DFT results

When Hf2Al3Si2 [C2/m] is calculated with DFT-r2SCAN, the C11 is 234 GPa, the C12 is 90.3 GPa, the C13 is 80.6 GPa, the C22 is 208 GPa, the C23 is 106 GPa and the C33 is 185 GPa.
When Sr2CuOsO6 [I4/m] is calculated with DFT-r2SCAN, the C11 is 256 GPa, the C12 is 88.5 GPa, the C13 is 106 GPa, the C33 is 157 GPa, the C44 is 43.2 GPa and the C66 is 62.4 GPa.